[r²SCAN] Ca3Pd4Ga2 (C2/m): volume = 21 Å³ per atom
[r2SCAN+rVV10] ZnYRbBr6 (P312, no. 149): electron density of states mass = 0.71 m_e, effective density of conduction states at 300 K = 1.5e+19 per cm³, distance to the next conduction band = 1.18 eV, hole mass = 4.9 m_e, hole density of states mass = 7.9 m_e, effective density of valence states at 300 K = 5.6e+20 per cm³
[r²SCAN] Al4Au3CuBa2 (P-4m2, no. 115): reflectance (450 nm) = 56 %, reflectance (550 nm) = 64 %, reflectance (633 nm) = 66 %, reflectance (650 nm) = 66 %
[PBEsol] AuCuPt2 (I4/mmm, no. 139): bulk modulus = 225 GPa
[r2SCAN+rVV10] SnHgCu2Te3S (Cm, no. 8), neutral V_Cu defect, Cu-rich: unrelaxed formation energy = 0.55 eV, change of net moment = 0.0 μB
[r²SCAN] TiZnAs2O6 (Cm, no. 8): mean Bader basin volume (Zn) = 10.6 Å³, mean Bader basin volume (Ti) = 7.3 Å³, mean Bader basin volume (As) = 16.4 Å³, mean Bader basin volume (O) = 14.3 Å³
[r²SCAN] Mn4CrMo (F-43m, no. 216): magnetic moment = 0.0 μB per atom
[r²SCAN] Sr2VO4Cl (Pbcm): rms displacement along one axis at 298 K (Sr) = 0.092 Å, rms displacement along one axis at 298 K (V) = 0.075 Å, rms displacement along one axis at 298 K (O) = 0.100 Å, rms displacement along one axis at 298 K (Cl) = 0.140 Å
[r²SCAN] La4NiSi3 (Pmm2), (011) surface, ending in half a plane of La over 2 La and NiSi and, on the other side, ending in half a plane of La over 2 Si: mean surface energy = 1.16 J/m², mean tensile surface stress averaged over directions = 1.6 N/m
[r2SCAN+D3(BJ)] AgSbSe3 (C2/m, no. 12): density of states within about 0.4 eV of the Fermi level = 0.419 states/eV per atom
[r²SCAN] Mn3Ti2Si(11-22) surface (P6_3/mmc, no. 194): surface energy = 2.2 J/m²
[r²SCAN] HfTiRh2Sb2 (Pm): mean Bader basin volume (Hf) = 14.5 Å³, mean Bader basin volume (Ti) = 11.3 Å³, mean Bader basin volume (Rh) = 21.6 Å³, mean Bader basin volume (Sb) = 24.7 Å³
[diffusion Monte Carlo on cohesion (with LDA's fixed nodes, against r2SCAN+rVV10)] AlH6P3O12 (R3c, no. 161): correction by diffusion Monte Carlo to the cohesive energy = -0.03 eV per atom
[r2SCAN0] Al2Mg3P4 (C2/c, no. 15): calculated band gap = 2.9 eV
[r²SCAN] Ga4Zn2PtRu2 (I4/mmm, no. 139): formation energy = -0.4 eV per atom
[r2SCAN+D4] Bi2Ga3CuSe2 (P-4m2, no. 115): volume = 26 Å³ per atom